Q: What does r2SCAN+rVV10 give for Ba$_2$BiMnS$_5$ in Cmc2$_1$?
A: The average Bader volume per Ba atom is 25.8 Å3, the average Bader volume per Bi atom is 22.7 Å3, the average Bader volume per Mn atom is 12.5 Å3 and the average Bader volume per S atom is 30.3 Å3.

Task: estimate the r2SCAN result for Ag$_2$SnGeS$_4$ in Ama2.
Answer: occupied Ge 4s band centre relative to the VBM -10.42 eV, Ge 4p orbital occupancy per atom 2.2, S 3p orbital occupancy per atom 4.7 and occupied S 3p band centre relative to the VBM -2.94 eV

Task: estimate the r2SCAN+U result for CaMnSbO$_6$ in P$\bar{3}$1c (for T = 600 K) (remark: metallic, and in good metals electrons carry most of the heat; the lattice part leaves out scattering by electrons, so may be too high).
Answer: κ$_L$,a 3.0 W/mK, b-axis lattice thermal conductivity 3.0 W/mK and lattice thermal conductivity along the c axis 1.3 W/mK

Task: estimate the HSE06 result for a phosphorus-on-silicon substitution next to hydrogen in an interstitial position in 4H-SiC in P6$_3$mc.
Answer: transition level (2+/0) above E$_v$ 1.35 eV and transition level (2+/0) below E$_c$ 1.79 eV

Q: What does r2SCAN+rVV10 give for a (0001)-oriented MgSn$_2$Sb$_2$ surface in R$\bar{3}$m?
A: The surface energy is 0.5 J/m^2.

Task: estimate the r2SCAN result for zircon-type ScVO4 in I41/amd (at 300 K).
Answer: phonon thermal conductivity 3.9 W/mK, monoisotopic lattice thermal conductivity 3.9 W/mK, phonon thermal conductivity κ$_{ph}$ in grains of size 100 nm 3.5 W/mK, lattice thermal diffusivity 1.5 mm²/s, C$_V$ 2.59 MJ/(m³ K) and anharmonic phonon line width in % of frequency (heat-capacity-weighted average) 4.0

Task: estimate the r2SCAN result for TiOsP in P$\bar{6}$2m.
Answer: Fermi-level DOS including spin-orbit effects 0.70 per eV per atom and SOC-corrected cohesive energy 6.18 eV per atom

Q: What does r2SCAN with HSE06 band edges give for a nitrogen-on-oxygen substitution in BaGa$_4$O$_7$ in Pmn2$_1$ (on the 4b lattice site at 0.23, 0.85, 0.36)?
A: The emission FWHM at 300 K for electron capture in charge state 0 is 0.70 eV.

Task: estimate the r2SCAN+rVV10 result for BaYCuTe3 in P21/m.
Answer: E$_{hull}$ 27 meV atom⁻¹, cohesive energy per atom 4.49 eV per atom, density 5.76 g/cm³ and energy of formation including the spin-orbit interaction -1.446 eV per atom

Task: estimate the r2SCAN result for Cu$_2$MgSiS$_4$ in Pc.
Answer: enthalpy of formation -0.9 eV per atom

Task: estimate the r2SCAN+U result for CdFeSn(PO$_4$)$_3$ in R3c.
Answer: size of the spin moment per iron atom with spin-orbit interaction included 4.04 μ_B

Q: What does r2SCAN+D3(BJ) give for Sr$_2$GeSiN$_4$ in I$\bar{4}$ (in the Ca$_2$GeSiN$_4$ lattice)?
A: The static dielectric constant ε$_0$ is 11.

Q: What does r2SCAN give for WAl in P4/nmm?
A: The average interband ε₂ between 800 and 2500 nm is 7.1.

Task: estimate the HSE06 with spin–orbit coupling result for Ruddlesden-Popper Ba$_3$Zr$_2$S$_7$ in I4/mmm.
Answer: intrinsic a-axis thermopower at 600 K -911 μV K⁻¹, intrinsic a-axis thermopower at 900 K -608 μV K⁻¹, intrinsic Seebeck coefficient along the c axis at 600 K 1259 μV K⁻¹ and intrinsic Seebeck coefficient along the c axis at 900 K 921 μV K⁻¹

Task: estimate the MS-PBEl result for HfTiNbC$_3$ in I4mm.
Answer: N(E) within ~0.2 eV of E$_F$ 0.245 states/eV per atom

Task: estimate the r2SCAN+U result for Sr$_3$YFeO$_6$ in R$\bar{3}$c.
Answer: E$_{hull}$ 27 meV atom⁻¹ and density 5.30 g/cm³